Computed values

Q: What does r²SCAN give for Ca$_3$Pt$_4$As$_4$ [Pmmm, #47]?
A: The Im ε$_{inter}$ at ħω = 0.5 eV is 32, the Im ε$_{inter}$ at ħω = 0.75 eV is 31, the Im ε$_{inter}$ at ħω = 1 eV is 25, the Im ε$_{inter}$ at ħω = 1.25 eV is 21, the Im ε$_{inter}$ at ħω = 1.5 eV is 20 and the Im ε$_{inter}$ at ħω = 2 eV is 12.

Task: estimate the r²SCAN result for ordered ZnS$_{0.5}$Se$_{0.5}$ [Cm, #8] (+1% uniaxial strain along [100]).
Answer: volume 21.2 A^3/atom

Task: estimate the r²SCAN result for Ti$_2$FeGa$_2$ [I4$_1$/amd, #141].
Answer: Im ε$_{inter}$ at ħω = 3 eV 19 and Im ε$_{inter}$ at ħω = 5 eV 8.6

Task: estimate the r²SCAN result for orthorhombic BeSiN2 [Pna21].
Answer: V$_{zz}$(Be) -0.048 ×10²¹ V/m², electric field gradient asymmetry η at the beryllium nucleus 0.49, modulus of the beryllium nuclear quadrupole coupling e²Qq/h 0.061 MHz, maximum beryllium nuclear quadrupole resonance (NQR) frequency 0.032 MHz, V$_{zz}$(Si) -0.63 ×10²¹ V/m² and electric field gradient asymmetry η at the silicon nucleus 0.44

Q: What does HSE06 give for C15 LaCo$_2$ [Fd-3m, #227]?
A: The magnetic moment is 0.65 Bohr magnetons per atom.

Q: What does r²SCAN give for Cu$_3$Ni$_3$Se$_8$ [R-3m, #166]?
A: The calculated band-gap energy is 0.00 eV.

Q: What does r2SCAN+rVV10 give for CaCuBi(10-10) surface [P6$_3$/mmc, #194] (outermost layer a half-occupied layer of Ca, subsurface CuBi)?
A: The directionally averaged tensile surface stress is -0.1 N/m.

Q: What does LDA give for Hf$_3$Sn$_2$S$_5$Se$_5$ [P3m1, #156]?
A: The calculated band-gap energy is 0.24 eV.

Q: What does r2SCAN with HSE06 band edges give for a substitutional N impurity at the O site in CaGaO(BO$_3$) [Ccc2, #37] (site 8d at 0.2 0.36 0.32)?
A: The E$_c$ − ε(3+/2+) is 5.29 eV, the acceptor ionization energy (0/-) is 2.92 eV and the E$_c$ − ε(0/-) is 2.94 eV.

Q: What does SOGGA give for Co3Ga2Al2 [R-3m]?
A: The E$_f$ is -0.42 eV atom⁻¹.

Q: What does r²SCAN give for Mn$_2$CoPo$_3$ [I-4m2, #119]?
A: The ρ$_{calc}$ is 6.71 g/cm3 and the atomisation energy per atom is 3.03 eV atom⁻¹.

Task: estimate the r²SCAN result for Zr$_3$RuIr$_2$ [Cmmm, #65].
Answer: Im ε$_{inter}$ at ħω = 3 eV 17 and Im ε$_{inter}$ at ħω = 5 eV 13

Task: estimate the MACE-MPA-0 (machine-learned potential) result for Ti$_2$RhN [R-3m, #166] (remark: without LO-TO splitting).
Answer: top zone-centre optical mode 443 cm⁻¹

Q: What does GGA-PBEsol give for AgAu2PSe4 [I222] (at 1.5 GPa)?
A: The softest optical mode frequency at q = 0 (negative if unstable) is -50.72 cm⁻¹.

Task: estimate the GGA-PBEsol result for SrCaYAgSe$_4$ [P2/m, #10] (+0.8% biaxial strain in the (001) plane).
Answer: volume 25.5 A^3/atom

Task: estimate the r2SCAN+rVV10 result for NaCl-type ThGe(100) grown on γ′-Cu$_3$Al(021).
Answer: work of separation W$_{sep}$ 2.42 J m-2, shortest interatomic distance across the interface 2.38 angstrom and ΔΦ (ThGe relative to Cu$_3$Al) -0.97 eV

Task: estimate the r²SCAN result for La2Mg7 [R-3m].
Answer: electron population outside the atomic regions per formula unit 0.50

Q: What does r2SCAN+SOC give for paraelectric SbSI [Pnma, #62]?
A: The σ$_a$/τ (undoped, 900 K) is 0.00012 ×10¹⁸ per Ω m s, the undoped conductivity σ along lattice vector b divided by scattering time τ at 900 K is 0.0010 ×10¹⁸ per Ω m s and the undoped conductivity σ along lattice vector c divided by scattering time τ at 900 K is 0.00045 ×10¹⁸ per Ω m s.

Q: What does HISS give for MoZn$_4$ [Im-3m, #229] (remark: doubtful)?
A: The compression modulus is 50 GPa.

Q: What does a learned potential (on structures that it relaxed and DFT didn't) give for Pt$_3$GaGe$_5$ [Imm2, #44] (ion: H, by: interstitial, directions: 1)?
A: The lowest barrier to long-range interstitial H migration from a machine-learned interatomic potential is 0.21 eV.

Q: What does r2SCAN+rVV10 give for Rb$_4$AuH$_2$F [P2/m, #10]?
A: The Rb 4p electron count per atom (filled states) is 6.0, the mean energy of the filled rubidium 4p states measured from the valence band edge is -10.59 eV, the Au 5d electron count per atom (filled states) is 10, the mean energy of the filled gold 5d states measured from the valence band edge is -2.16 eV, the H 1s electron count per atom (filled states) is 1.6 and the mean energy of the filled hydrogen 1s states measured from the valence band edge is -0.45 eV.

Q: What does r²SCAN give for CaTi$_4$N$_6$ [Cmcm, #63]?
A: The second-order elastic constant C$_{11}$ is 507 GPa, the second-order elastic constant C$_{12}$ is 100 GPa, the second-order elastic constant C$_{13}$ is 123 GPa, the second-order elastic constant C$_{22}$ is 437 GPa, the second-order elastic constant C$_{23}$ is 130 GPa and the second-order elastic constant C$_{33}$ is 309 GPa.

Q: What does r2SCAN+rVV10 give for ThOTe [P4/nmm, #129]?
A: The energy above hull (E$_{hull}$) is 0.0 meV per atom, the atomisation energy per atom is 6.84 eV atom⁻¹, the ρ$_{calc}$ is 9.58 g/cm3 and the formation enthalpy with spin-orbit coupling is -2.929 eV atom⁻¹.
As measured, it has a density of 9.72 g/cm³ (PbFCl type, X-ray density, X-ray diffraction).

Q: What does DD-RSH-CAM give for a native O interstitial in Pb$_3$GeO$_5$ [P2$_1$, #4] (remark: further charges may be stable)?
A: The ε(2+/0) − E$_v$ is 1.21 eV, the E$_c$ − ε(2+/0) is 2.75 eV, the ε(0/2-) − E$_v$ is 2.07 eV and the E$_c$ − ε(0/2-) is 1.89 eV.